First-principles data

compound & symmetry & functional & high-to-low edge ratio of the lowest vibrational band gap in r2SCAN with a Hubbard U correction (1 if no gap exists) & phonon zero-point energy EZP from r2SCAN with a Hubbard U correction [meV per atom] & vibrational entropy at 298 K (r2SCAN+U) [J/(mol K)] & r2SCAN+U harmonic constant-volume heat capacity at 298 K [J/(mol K)] \\
\hline
CoTeO3 & R-3 & harmonic phonons (r2SCAN+U+rVV10, with PBEsol+U's Born charges) & 1.08 & 61.5 & 112.0 & 98.0 \\
TiMnBa4O8 & Cmmm & harmonic phonons (r2SCAN+U, with PBEsol+U's Born charges) & 1.03 & 52.7 & 333 & 293 \\